First-principles data

Calculations on a sheet of ZnPS3 [P-1] (2 layers) with r2SCAN+D3(BJ) yield a CBM effective mass of 0.62 m_0.

With HSE06, we obtain for Ga3AlAs3Sb [#160] a theoretical band gap of 0.64 eV.

Calculations on Pm-3m YPt3(111) on R-3m PtCoO2(0001) with r2SCAN+rVV10 yield an ideal work of separation of 5.08 J/m^2, a minimum interfacial distance of 2.78 angstrom and a ΔΦ (YPt3 relative to PtCoO2) of -0.97 eV.

With r²SCAN, we obtain for γ-bismuth tungsten oxide (remark: signs depend on the cell's orientation) an ionic Pockels tensor component r13^ion of -8.86 pm/V, an ionic Pockels tensor component r51^ion of -8.38 pm/V, an ionic Pockels tensor component r33^ion of -7.74 pm/V, an ionic Pockels tensor component r42^ion of -4.77 pm/V and an ionic Pockels tensor component r23^ion of -4.15 pm/V.

With r²SCAN, we obtain for Ta(PO4)2 [#62] a hole effective density of states (Nv) at room temperature of 3.2e+20 cm⁻³, a separation of the two highest valence bands in the VBM spin channel of 0.00 eV and an energy distance to the opposite-spin VBM of 0.35 eV.

With r²SCAN, we obtain for Y2Ru2O7 (yttrium ruthenate) [#227] a single-axis rms displacement u_rms (Y, 298 K) of 0.073 angstrom, a single-axis rms displacement u_rms (Ru, 298 K) of 0.052 angstrom and a single-axis rms displacement u_rms (O, 298 K) of 0.072 angstrom.

Calculations on Sr2CdUO6 (strontium cadmium uranium oxide) [#14] with r²SCAN yield a 11 component of the elastic stiffness tensor in Voigt notation of 178 GPa, a 12 component of the elastic stiffness tensor in Voigt notation of 92.3 GPa, a 13 component of the elastic stiffness tensor in Voigt notation of 86.2 GPa, a 22 component of the elastic stiffness tensor in Voigt notation of 180 GPa, a 23 component of the elastic stiffness tensor in Voigt notation of 87.8 GPa and a 33 component of the elastic stiffness tensor in Voigt notation of 165 GPa.

Calculations on Mg2Cd3STe4 [#160] with HSE06 yield a lowest Γ-point phonon frequency excluding acoustic modes (imaginary reported as negative) of 22.72 cm^-1.

With r²SCAN, we obtain for neutral Va_Ga in intermetallic Ca5MgGa2 [#69] (32-atom cell, chemical potentials of the pure elements) a defect formation enthalpy ΔH_f of 1.39 eV.

With r2SCAN+rVV10, we obtain for Ga2Te2S [#9] (evaluated at temperature T = 300 K) a phononic part of the thermal conductivity of 4.0 W/mK, a k_L (no isotope scattering) of 4.0 W/mK, a κ_ph with boundary scattering for 100 nm grains of 2.2 W/mK, a lattice thermal diffusivity (D_lat) of 2.9 mm²/s, an isochoric volumetric heat capacity of 1.36 MJ/(m³ K) and a heat-capacity-weighted anharmonic phonon linewidth as a percentage of frequency of 1.1.

Calculations on intermetallic Y2TaPd9 [#123] with r²SCAN yield a perceptual lightness L* of 81, a redness (a*) of 1, a CIELAB b* of 4 and a chroma (C*_ab) of 4.

With BSE on r2SCAN, we obtain for ZnGaAsS [#160] a linear dichroism in S K-edge XAS of 0.14 Mb and a BSE core-exciton binding energy of the first S K-edge peak of -0.8 eV.